We ran r2SCAN on Pd5AgGa (P4/mmm) and found that its Pd 4d electron count per atom (filled states) is 9.4, its Pd 4d-band center vs. E_F (occupied states) is -2.28 eV, its Ag 4d electron count per atom (filled states) is 9.8, its Ag 4d-band center vs. E_F (occupied states) is -4.27 eV, its Ga 4s electron count per atom (filled states) is 1.2 and its Ga 4s-band center vs. E_F (occupied states) is -6.96 eV.
When Fr3AmSb2O6 (P-3m1) is calculated with r2SCAN, the saturation magnetisation μ_0M_s is 0.24 T.